r²SCAN with HSE06 band edges run on 2H-CuScO2, hydrogen at an interstitial site, in the growth limit that most favours this defect finished: ΔHf (EF = E_VBM + Eg/2) = 1.67 eV
r²SCAN with HSE06 band edges run on Bi6 O15 P2 Zn1 in C2, interstitial oxygen, in the growth limit that most favours this defect finished: ΔHf (EF = E_VBM + Eg/2) = 1.43 eV
r²SCAN+rVV10 with HSE06 band edges run on Ag2 Cd1 Ge1 Se1 Te3 in Cm, antisite tellurium on the selenium sublattice, in the growth limit that most favours this defect finished: ΔHf (EF = E_VBM + Eg/2) = -0.06 eV
r²SCAN with HSE06 band edges run on Nb2Pd3Se8 in Pbam, Br on Se's site, site 4h at 0.07 0.38 0.5, in the growth that favours it most (remark: further charges may be stable) finished: ΔHf (EF = E_VBM + Eg/2) = 0.39 eV
r²SCAN+rVV10 with HSE06 band edges run on Cd3 Te4 Zn1 in I-42m, fluorine at the tellurium position, in the growth limit that most favours this defect finished: ΔHf (EF = E_VBM + Eg/2) = 1.56 eV
r²SCAN with HSE06 band edges run on Si, aluminum at an interstitial site, in the growth limit that most favours this defect (remark: further charges may be stable) finished: ΔHf (EF = E_VBM + Eg/2) = 2.79 eV
r²SCAN with HSE06 band edges run on MgBeSe2 in I-42d, Mg on Be's site, in the growth that favours it most finished: ΔHf (EF = E_VBM + Eg/2) = 0.18 eV
r²SCAN with HSE06 band edges run on Bi25 O40 V1 in C2, oxygen vacancy, 4c site at fractional coordinates (0.14, 0.89, 0.99), growth optimized for forming this defect (remark: further charges may be stable) finished: ΔHf (EF = E_VBM + Eg/2) = -0.94 eV
r²SCAN with HSE06 band edges run on brannerite-type MgV2O6, interstitial oxygen, in the growth limit that most favours this defect finished: ΔHf (EF = E_VBM + Eg/2) = 2.69 eV
r²SCAN with HSE06 band edges run on As2 O7 Zn2 in C2/c, nitrogen at the oxygen position, 8f (0.13, 0.5, 0.77), growth conditions giving the lowest defect formation energy finished: ΔHf (EF = E_VBM + Eg/2) = 4.15 eV
r²SCAN+rVV10 with HSE06 band edges run on Ag2 Ge1 S1 Te2 in Cmc21, fluorine at the tellurium position, in the growth limit that most favours this defect finished: ΔHf (EF = E_VBM + Eg/2) = 0.94 eV
r²SCAN with HSE06 band edges run on F1 Mo1 O4 Tm1 in C2/m, antisite oxygen on the fluorine sublattice, in the growth limit that most favours this defect finished: ΔHf (EF = E_VBM + Eg/2) = 1.95 eV
r²SCAN with HSE06 band edges run on Bi2 Cl1 Er1 O4 in P4/mmm, zirconium at the erbium position, in the growth limit that most favours this defect finished: ΔHf (EF = E_VBM + Eg/2) = -0.85 eV
r²SCAN with HSE06 band edges run on B2 In1 O6 Sc1 in R-3, silicon at the boron position, in the growth limit that most favours this defect finished: ΔHf (EF = E_VBM + Eg/2) = 1.78 eV
r²SCAN with HSE06 band edges run on SrCa3O4 in Pm-3m, Sr vacancy, in the growth that favours it most finished: ΔHf (EF = E_VBM + Eg/2) = 0.96 eV
r²SCAN with HSE06 band edges run on Ba2MgSi2O7 in C2/c, Ba vacancy, in the growth that favours it most (remark: further charges may be stable) finished: ΔHf (EF = E_VBM + Eg/2) = 1.32 eV
r²SCAN with HSE06 band edges run on Cu4 S16 Zr7 in R3m, interstitial copper, in the growth limit that most favours this defect (remark: Its formation energy is below zero at every Fermi level, so either the crystal takes up this defect in bulk, or a competing phase that would limit it isn't listed) finished: ΔHf (EF = E_VBM + Eg/2) = -0.81 eV
r²SCAN with HSE06 band edges run on O2 S1 Se1 Sr2 Zn2 in P3m1, fluorine at the sulfur position, in the growth limit that most favours this defect (remark: further charges may be stable) finished: ΔHf (EF = E_VBM + Eg/2) = 1.42 eV
r²SCAN with HSE06 band edges run on Y2Mo4O15 in P21/c, interstitial Mo, in the growth that favours it most finished: ΔHf (EF = E_VBM + Eg/2) = 2.13 eV
r²SCAN+rVV10 with HSE06 band edges run on S4 Se1 Sr5 in C2/m, lanthanum at the strontium position, 2a site, fractional coordinates 0, 0, 0, growth limit where the defect forms most readily (remark: further charges may be stable) finished: ΔHf (EF = E_VBM + Eg/2) = -0.91 eV
r²SCAN+rVV10 with HSE06 band edges run on β-HgS in F-43m, chlorine at the sulfur position, in the growth limit that most favours this defect finished: ΔHf (EF = E_VBM + Eg/2) = -0.24 eV
r²SCAN with HSE06 band edges run on H1 I1 Li2 O1 in Pnma, hydrogen vacancy, in the growth limit that most favours this defect finished: ΔHf (EF = E_VBM + Eg/2) = 1.70 eV
r²SCAN with HSE06 band edges run on B3 O9 Rb1 Zn4 in P2/c, lithium at the zinc position, Wyckoff position 4g (0.49, 0.15, 0.12), chemical potential limit giving the lowest defect formation energy (remark: further charges may be stable) finished: ΔHf (EF = E_VBM + Eg/2) = 0.17 eV
r²SCAN with HSE06 band edges run on Cu3In2GaSe6 in C2, interstitial H, in the growth that favours it most (remark: further charges may be stable) finished: ΔHf (EF = E_VBM + Eg/2) = 1.57 eV
r²SCAN with HSE06 band edges run on Bi3 In4 S10 in P-1, bismuth vacancy, 2i, frac. coords. 0.08 0.25 0.12, growth conditions minimizing the defect's E_form (remark: further charges may be stable) finished: ΔHf (EF = E_VBM + Eg/2) = 0.81 eV
r²SCAN+rVV10 with HSE06 band edges run on As4 Mg5 Rb2 in Cmcm, interstitial arsenic, in the growth limit that most favours this defect finished: ΔHf (EF = E_VBM + Eg/2) = 1.92 eV
r²SCAN+rVV10 with HSE06 band edges run on Mg1 Se2 Zn1 in Pmc21, lithium at the magnesium position, in the growth limit that most favours this defect (remark: further charges may be stable) finished: ΔHf (EF = E_VBM + Eg/2) = 0.08 eV
r²SCAN+rVV10 with HSE06 band edges run on Cd3 Hg1 Te4 in P-43m, fluorine at the tellurium position, in the growth limit that most favours this defect finished: ΔHf (EF = E_VBM + Eg/2) = 1.36 eV
r²SCAN with HSE06 band edges run on Ba3 O5 Si1 in I4/mcm, phosphorus at the silicon position, in the growth limit that most favours this defect (remark: further charges may be stable) finished: ΔHf (EF = E_VBM + Eg/2) = -0.49 eV
r²SCAN with HSE06 band edges run on Cu2 Ga1 In1 O4 in P-3m1, hydrogen at an interstitial site, in the growth limit that most favours this defect finished: ΔHf (EF = E_VBM + Eg/2) = 1.49 eV
r²SCAN with HSE06 band edges run on Mg3 N4 Si1 Sr1 in I41/a, lithium at the strontium position, in the growth limit that most favours this defect (remark: further charges may be stable) finished: ΔHf (EF = E_VBM + Eg/2) = 0.76 eV
r²SCAN+rVV10 with HSE06 band edges run on As3 Ge1 In1 Zn1 in Cm, antisite indium on the zinc sublattice, in the growth limit that most favours this defect (remark: further charges may be stable) finished: ΔHf (EF = E_VBM + Eg/2) = 0.07 eV